DFT results

compound	symmetry	method	remark	magnetic moment per atom [μB/atom]
BaSr2Cu3O6	P6/mmm, hexagonal	r2SCAN+U	the magnetic order is undecided	0.00